First-principles data

HfV2C3 (Immm) by PBEsol => cell volume 120.0 Å³, number of atoms in the cell 12
AgCuAl (P3m1) by SevenNet-0 (machine-learned potential) => cell volume 45.58 Å³, number of atoms in the cell 3